Calculated properties

* Tc₂BH [Cmcm]: r2SCAN cell volume V 144.2 Å³, number of atoms in the cell 16
* YZnGa5 [P4/mmm]: r2SCAN+SOC volume of the unit cell 132.0 Å³, number of formula units Z 1
* TlZnCl₃ [C2/m]: PET-MAD-S 1.6 (machine-learned potential) volume of the conventional unit cell (Z = 4) 560.4 Å³
* FrMo₃O₈ [P3̄m1]: r2SCAN cell volume V 242.6 Å³, number of atoms in the cell 12
* Mg₂NbNi₃Sb₃ [Cc]: r2SCAN volume of the conventional unit cell 649.4 Å³, number of formula units Z 4
* In₅GaN₆ [P3m1]: r2SCAN volume of the conventional unit cell (12 atoms) 179.3 Å³
* Ba₂SrSc [P4mm]: optB88-vdW unit cell volume 183.1 Å³, number of formula units Z 1
* CrInF₆ [R3̄]: MACE-MPA-0 (machine-learned potential) conventional cell volume (hexagonal axes) 347.2 Å³, number of atoms in the cell 24
* AgAsO2 [C2]: PBEsol unit cell volume (Z = 4) 259.4 Å³
* AuGaS₂ [P4₂/m]: PBEsol+D3(BJ) (remark: doubtful: it relaxed to a cell whose proportions differ from the given one's by over 8%) unit cell volume 189.4 Å³, number of atoms in the cell 8, volume per atom 23.68 Å³
* CaPt₃Ga₂ [P6/mmm]: MS-PBEl unit-cell volume 106.0 Å³, number of atoms in the cell 6, volume per atom 17.67 Å³
* K₂MgSiS₄ [I4̄2m]: LDA volume of the conventional unit cell 347.1 Å³, number of formula units Z 2, volume per atom 21.69 Å³
* MnC₆O₂N₁₀H₈ [Aea2]: r2SCAN+rVV10 volume of the unit cell (108 atoms) 1014 Å³
* Ge₂Si₃ [C2/m]: PET-OMat-S (machine-learned potential) volume of the unit cell 432.3 Å³, number of formula units Z 4
* La₂AgSi₃ [Fmmm]: r2SCAN unit cell volume 1086 Å³, number of formula units Z 8
* Pu₂SOF₂ [P4̄m2]: SevenNet-l3i5 (machine-learned potential) cell volume V 100.1 Å³, number of atoms in the cell 6
* Ba6NiBi2 [Amm2]: r2SCAN unit-cell volume 767.5 Å³, number of atoms in the cell 18
* ZrTa2Nb3N6 [C2/m]: PBE (remark: doubtful: the cell's symmetry or starting geometry may have kept it from a lower structure) volume of the unit cell 264.5 Å³, number of formula units Z 2
* Hf₃Zn₅ [Pmmm]: PBEsol cell volume V 132.0 Å³, number of formula units Z 1, volume per atom 16.50 Å³
* YCu₅Al₇ [Imm2]: r2SCAN conventional cell volume 379.9 Å³, number of formula units Z 2, volume per atom 14.61 Å³
* Ba₃Pt₂Ga₄ [C2/m]: r2SCAN conventional cell volume 477.2 Å³, number of atoms in the cell 18
* SrCaZr2N2S2F2 [Pmm2]: r2SCAN unit cell volume 171.1 Å³, number of atoms in the cell 10
* Mg₄SnTe₄Se [Cm]: PET-OMat-S+D3(BJ) (machine-learned potential) cell volume V 661.2 Å³, number of atoms in the cell 20, volume per atom 33.06 Å³
* ordered Ba₀.₇₅Ca₀.₂₅ [Pm3̄m]: LDA unit cell volume (4 atoms) 197.5 Å³
* famatinite Ga₃AlAs₄: PET-OMat-S (machine-learned potential) unit cell volume 380.0 Å³, number of formula units Z 2
* Nd₂NiGe₃ [Imm2]: r2SCAN unit cell volume 254.4 Å³, number of atoms in the cell 12, volume per atom 21.20 Å³
* SbNSe [P2₁/c]: PET-OMAD-S+D3(BJ) (machine-learned potential) (remark: doubtful: the cell isn't fully relaxed) unit-cell volume (12 atoms) 333.2 Å³
* La₂PBr₂ [P3̄m1]: vdW-DF3-opt2 volume of the conventional unit cell 154.8 Å³, number of formula units Z 1, volume per atom 30.95 Å³
* C15 HoIr₂: RPBE unit-cell volume 439.4 Å³, number of atoms in the cell 24
* Cr3Si-type Nb₃Al: HSEsol unit cell volume (8 atoms) 134.9 Å³
* SnO₂ [P2₁/c]: optB88-vdW (remark: doubtful: it relaxed to a cell whose proportions differ from the given one's by over 8%) unit-cell volume (24 atoms) 288.6 Å³
* Nb2CN [C2/m]: PET-MAD-S 1.6 (machine-learned potential) unit cell volume (24 atoms) 268.9 Å³